When OY$_{3}$Zr in Pm$\bar{3}$m is calculated with r2SCAN, the abs. cross section per particle volume (small sphere in water, 400–700 nm) is 21 μm²/μm³ and the abs. cross section per particle volume (small sphere in water, 700–1350 nm) is 6.1 μm²/μm³. When Ba$_{3}$In$_{2}$Pd$_{4}$Zn$_{2}$ in P$\bar{3}$m1 is calculated with r2SCAN, the In quadrupolar coupling constant C$_{Q}$ (absolute value) is 28.5 MHz and the frequency of the uppermost In NQR line is 4.75 MHz. When AgGaS$_{2}$ in Pna2$_{1}$ is calculated with r2SCAN, the P$_{sp}$ is 60.0 μC cm⁻², the barrier height for polarisation switching, upper bound is 185 meV per atom, the potential-well depth of the polar phase (upper limit) is 185 meV per atom, the upper bound on the ideal switching field is 44.9 MV/cm and the total-energy difference E(nonpolar reference) − E(polar) is 185 meV per atom. When Sb$_{2}$U in P4/nmm is calculated with r²SCAN+rVV10, the electronic density of states at the Fermi level N(E$_{F}$) is 0.57 per eV per atom. When BaPdSe$_{3}$Th in Cmcm is calculated with r²SCAN+rVV10, the occupied Th 5f band center relative to the valence band maximum is -1.86 eV, the 4p-projected electron count per Se site in the occupied bands is 4.7 and the occupied Se 4p band center relative to the valence band maximum is -3.17 eV. When InMg$_{2}$Zn in P4/mmm is calculated with r2SCAN, the compression modulus is 52 GPa. We ran r2SCAN on GeSi$_{3}$Sn$_{2}$ in I$\bar{4}$m2 (biaxially strained by +3% in the (001) plane) (remark: without LO-TO splitting) and found that its highest phonon wavenumber at q = 0 (without LO–TO splitting) is 356 cm⁻¹. We ran r²SCAN + spin-orbit coupling on holes in Mg3AsN in P4/mbm and found that its Seebeck coefficient S at T = 300 K and doping concentration 1e+18 cm⁻³ is 446 μV/K, its Seebeck coefficient S at T = 300 K and doping concentration 1e+19 cm⁻³ is 258 μV/K, its Seebeck coefficient S at T = 300 K and doping concentration 1e+20 cm⁻³ is 107 μV/K and its Seebeck coefficient S at T = 300 K and doping concentration 1e+21 cm⁻³ is 42 μV/K.